Computed values

According to r2SCAN+rVV10, NH<sub>4</sub>AgMoSe<sub>4</sub> [P1] has an electric field gradient V<sub>zz</sub> at Ag of -5.20 ×10²¹ V/m², a quadrupole asymmetry parameter for silver of 0.12, an electric field gradient V<sub>zz</sub> at Mo of 1.16 ×10²¹ V/m², a quadrupole asymmetry parameter for molybdenum of 0.25, a size of the Mo NMR quadrupolar coupling C<sub>Q</sub> of 0.615 MHz and a highest nuclear quadrupole resonance frequency of molybdenum of 0.182 MHz.
At the DFT-r2SCAN level, Sr2MgPd4Al3 [P-4m2] shows an electric field gradient V<sub>zz</sub> at Sr of -1.41 ×10²¹ V/m², a quadrupole asymmetry parameter for strontium of 0.63, a size of the Sr NMR quadrupolar coupling C<sub>Q</sub> of 10.4 MHz, a highest nuclear quadrupole resonance frequency of strontium of 1.68 MHz, an electric field gradient V<sub>zz</sub> at Mg of 1.13 ×10²¹ V/m² and a quadrupole asymmetry parameter for magnesium of 0.00.
At the r2SCAN+rVV10 level, CoSCl [Pmmn] shows an electric field gradient V<sub>zz</sub> at Co of -2.97 ×10²¹ V/m², a quadrupole asymmetry parameter for cobalt of 0.58, a size of the Co NMR quadrupolar coupling C<sub>Q</sub> of 30.2 MHz, a highest nuclear quadrupole resonance frequency of cobalt of 6.24 MHz, an electric field gradient V<sub>zz</sub> at S of -3.72 ×10²¹ V/m² and a quadrupole asymmetry parameter for sulfur of 0.23.
At the r2SCAN+U+rVV10 level, Co<sub>5</sub>CrO<sub>12</sub> [P-1] shows an electric field gradient V<sub>zz</sub> at Cr of -9.19 ×10²¹ V/m², a quadrupole asymmetry parameter for chromium of 0.70, a size of the Cr NMR quadrupolar coupling C<sub>Q</sub> of 33.3 MHz and a highest nuclear quadrupole resonance frequency of chromium of 18.0 MHz.
According to r2SCAN+rVV10, P<sub>4</sub>N<sub>3</sub>Cl<sub>11</sub> [R3] has an electric field gradient V<sub>zz</sub> at N of 6.06 ×10²¹ V/m², a quadrupole asymmetry parameter for nitrogen of 0.43, a size of the N NMR quadrupolar coupling C<sub>Q</sub> of 2.99 MHz and a highest nuclear quadrupole resonance frequency of nitrogen of 2.56 MHz.
At the DFT-r2SCAN level, SrCa<sub>2</sub>MoO<sub>6</sub> [P2<sub>1</sub>/c] shows an electric field gradient V<sub>zz</sub> at Sr of -9.32 ×10²¹ V/m², a quadrupole asymmetry parameter for strontium of 0.45, a size of the Sr NMR quadrupolar coupling C<sub>Q</sub> of 68.7 MHz, a highest nuclear quadrupole resonance frequency of strontium of 11.3 MHz, an electric field gradient V<sub>zz</sub> at Ca of -3.19 ×10²¹ V/m² and a quadrupole asymmetry parameter for calcium of 0.90.
According to DFT-r2SCAN, Cd<sub>6</sub>Si<sub>6</sub>O<sub>17</sub>(OH)<sub>2</sub> [P-1] has an electric field gradient V<sub>zz</sub> at H of 4.27 ×10²¹ V/m², a quadrupole asymmetry parameter for hydrogen of 0.01, a size of the H NMR quadrupolar coupling C<sub>Q</sub> of 0.295 MHz and a highest nuclear quadrupole resonance frequency of hydrogen of 0.222 MHz.
At the DFT-r2SCAN level, ScMgPt<sub>2</sub>Al<sub>2</sub> [P-3m1] shows an electric field gradient V<sub>zz</sub> at Sc of -1.38 ×10²¹ V/m², a quadrupole asymmetry parameter for scandium of 0.00, a size of the Sc NMR quadrupolar coupling C<sub>Q</sub> of 7.36 MHz, a highest nuclear quadrupole resonance frequency of scandium of 1.58 MHz, an electric field gradient V<sub>zz</sub> at Mg of -0.48 ×10²¹ V/m² and a quadrupole asymmetry parameter for magnesium of 0.00.